Calculations on C20H17ClN2O4 (P1) with r2SCAN+rVV10 yield a mean net atomic charge of C from Bader analysis of 0.09 e, a mean net atomic charge of H from Bader analysis of 0.11 e, a mean net atomic charge of O from Bader analysis of -1.05 e, a mean net atomic charge of N from Bader analysis of -1.34 e and a mean net atomic charge of Cl from Bader analysis of 3.27 e.
Calculations on hole transport in AsTeS2 (P1) with r2SCAN with spin–orbit coupling (remark: The undoped crystal's own electrons and holes change the coefficient by 10 μV/K or more up to 10¹⁸ per cm³ at 900 K, and the second set's often at heavier doping and lower temperature too. Those values hang on the gap, and on giving electrons and holes the same relaxation time. r2SCAN usually makes a gap too narrow. HSE06 gives these bands a gap of 1.45 eV) yield a S at carrier concentration 1e+18 cm⁻³ and T = 900 K of 459 uV/K, a S at carrier concentration 1e+19 cm⁻³ and T = 900 K of 504 uV/K, a S at carrier concentration 1e+20 cm⁻³ and T = 900 K of 309 uV/K and a S at carrier concentration 1e+21 cm⁻³ and T = 900 K of 115 uV/K.